* Ba3Pd2ScO9 (P-3m1): r²SCAN resistivity times mean free path along worst axis 56.7 ×10⁻¹⁶ Ω m², spin polarisation of current -99 %
* β-silicon nitride: r²SCAN highest polar longitudinal frequency 1144 cm-1
* Ca5MgAg6 (Immm): r²SCAN plasma frequency 4.67 eV, rms Fermi velocity 5.85 ×10⁵ m/s, resistivity times mean free path 15.1 ×10⁻¹⁶ Ω m², lowest plasma frequency 4.17 eV, highest plasma frequency 5.23 eV, resistivity times mean free path along best axis 12.7 ×10⁻¹⁶ Ω m²
* In4BP2Sb3 (R3m): r²SCAN lowest optical phonon at the zone centre (negative if imaginary) 27.27 cm⁻¹
* ScNiAs (Pnma): r²SCANh magnetic moment 0.0 μB per atom
* Ba2Mg3Ag (R-3m): r²SCAN colour CIELAB (L*) 87, colour CIELAB (a*) -2, colour CIELAB (b*) 12, colour CIELAB (C*) 12
* barium (Im-3m), (110) surface, terminated by Ba over Ba: r²SCAN surface energy 0.3 J/m²
* Na5Cr3O6 (R-3m), wavelength: 633, thickness: 10: r²SCAN redness a* 24, yellowness b* -11, chroma C* 26, share of sunlight that a flat surface absorbs 59 %, transmittance of daylight through a film 10 nm thick 90 %, redness a* less yellowness b* 35
* GaAl3N4 (R3m), at 12 GPa: r²SCAN change in volume -5.062 %
* BaAl2O4 (P6322), +1.5% uniaxial strain along [1-100], other dimensions held: HSE (remark: without LO-TO splitting) highest zone-center phonon 971 cm⁻¹
* Ca2AuP (R-3m): r²SCAN with spin–orbit coupling valence split off energy 0.11 eV, valence spin splitting 0.00 meV, valence spin splitting coefficient α 0.00 eV Å, conduction spin splitting 0.00 meV, conduction spin splitting coefficient α 0.00 eV Å
* LaYAuZn (F-43m): PET-MAD-S 1.6 (machine-learned potential) (remark: without LO-TO splitting) highest zone-center phonon 129 cm⁻¹